DFT results

Q: What does r2SCAN give for a-B₁₅Co₈₅ (remark: a learned potential made the glass; this method failed its lab check)?
A: The κ_lat at T = 300 K is 0.98 W m-1 K-1.

Q: What does G0W0 from r²SCAN give for GaN (with r2SCAN cell and atomic positions)?
A: The theoretical smallest direct gap is 3.50 eV.
When GaN (P63mc) is measured, the band gap is 3.44 eV (wurtzite, 300 K).

Q: What does r²SCAN+rVV10 give for MgRhF6 (C2/m)?
A: The mean Rh spin magnetic moment including the spin polarization it induces is 1 Bohr magnetons.

Task: estimate the r2SCAN result for Mg2Zn2S3Se (Pm) (+0.8% uniaxial strain along [010]).
Answer: theoretical band-gap energy 2.89 eV

Q: What does r2SCAN give for Sr₄GaSi₃ (Pmm2, #25)?
A: The elastic modulus c44 is 30.1 GPa, the elastic modulus c55 is 28.5 GPa and the elastic modulus c66 is 43.6 GPa.

Q: What does r2SCAN give for Mg₆PtSn₂ (Immm, #71)?
A: The spectral extent of optical hyperbolicity is 0.00 eV and the interband ε2 averaged over 800–2500 nm is 29.

Task: estimate the r²SCAN + spin-orbit coupling result for FeRh₅ (C2/m, #12).
Answer: magnetocrystalline anisotropy coefficient 0.89 MJ/m³ and E_MCA 0.45 meV per magnetic atom

Task: estimate the r2SCAN result for ScPt₄In₃ (C2/m, #12).
Answer: atomic volume 18.1 Å3/atom

Task: estimate the r²SCAN+rVV10 result for K₂AgCaBr₅ (Cmc2₁, #36).
Answer: closest Ag–Br contact distance 2.58 Å, closest Ca–Br contact distance 2.87 Å and closest K–Br contact distance 3.22 Å

Task: estimate the r²SCAN+U result for BaSrMn₂O₅ (P4/mmm, #123).
Answer: energy above the ground-state hull 29 meV per atom and theoretical density 5.82 g/cc

Q: What does MACE-MPA-0 (machine-learned potential) give for Ag2TiCrS4 (P2/m)?
A: The lowest Γ-point phonon frequency excluding acoustic modes (imaginary reported as negative) is -56.02 cm-1.

Q: What does r²SCAN+rVV10 give for non-crystalline Hf₀.₈₁Al₀.₁₉O₁.₉₀₅ (remark: a learned potential made the glass; this method failed its lab check; its conductivities tend to be low)?
A: The AF thermal conductivity at 600 K is 1.04 W m-1 K-1.

Task: estimate the r2SCAN result for Au₁₄SnSb (Amm2, #38).
Answer: density of states at the Fermi energy 0.31 per eV per atom

Q: What does r2SCAN give for Ti₃VIn₂N₂ (P3m1, #156)?
A: The V-site Vzz is -0.52 ×10²¹ V/m², the ηQ(V) is 0.57, the size of the V NMR quadrupolar coupling CQ is 0.650 MHz and the highest NQR transition frequency for V is 0.134 MHz.

Q: What does HSE06 give for Ta₅NbW₆(001) (Immm, #71) (20.4 Å slab)?
A: The theoretical band-gap energy is 0.00 eV.

Task: estimate the r2SCAN result for V₆GaSn (Amm2, #38).
Answer: occupation n_5s per Sn atom 1.3, occupied Sn 5s band center relative to the Fermi level -8.76 eV, occupation n_5p per Sn atom 3.2 and occupied Sn 5p band center relative to the Fermi level -3.63 eV